{"formula": "Fe4RuW", "sg": "F-43m", "xc": "r²SCAN", "net magnetic moment μ [μB/atom]": 1.7}
{"formula": "BaZnAm2O5", "sg": "I4/mcm", "xc": "r²SCAN", "Vzz(Ba) [×10²¹ V/m²]": -5.05, "ηQ(Ba)": 0.74, "magnitude of the Ba quadrupole coupling constant [MHz]": 28.8, "highest pure quadrupole resonance frequency of barium [MHz]": 15.7, "Vzz(Zn) [×10²¹ V/m²]": -5.69, "ηQ(Zn)": 0.28}
{"formula": "Cd4PbSeTe4", "sg": "I4/mmm", "xc": "HISS", "N(E) within ~0.2 eV of EF [states/eV per atom]": 0.226}
{"formula": "Ag4Au3Pt2", "sg": "C2/m", "xc": "r²SCAN", "E_form [eV per atom]": 0.0}
{"formula": "AlTe", "sg": "Fmm2", "xc": "HSE06", "calculated bandgap energy [eV]": 1.5}
{"formula": "AlSb/CdS0.6875Se0.125Te0.1875 heterojunction (substrate: GaSb(110))", "xc": "HSE06 + SOC", "remark": "this method failed a lab check: barrier for electrons", "ΔEc (CdS0.6875Se0.125Te0.1875 relative to AlSb) [eV]": -1.236}
{"formula": "Fe2NiPt2Rh3", "sg": "Pmm2", "xc": "MACE-MPA-0 (machine-learned potential)", "remark": "without LO-TO splitting", "highest optical phonon frequency at Γ [cm⁻¹]": 239}
{"formula": "Mg2Hg2S3Se", "sg": "P3m1", "xc": "HSE06", "frequency of the lowest Γ-point optical mode (negative values denote imaginary frequencies) [cm⁻¹]": 23.81}
{"formula": "alpha-NbO2", "sg": "I41/a", "case": "Br_i", "xc": "r²SCAN", "remark": "with one O atom pushed out of its site", "volume occupied by a single inserted Br atom [Å^3]": 12.7}
{"formula": "GeNd2S", "sg": "C2/c", "xc": "r²SCAN", "V/N [Å^3/atom]": 26}
{"formula": "Sc8C3N", "sg": "R-3m", "xc": "r²SCAN", "E_form [eV per atom]": -0.8}
{"formula": "Cs3F6Y", "sg": "P21/c", "xc": "r²SCAN", "conduction-band effective mass [m₀]": 0.50}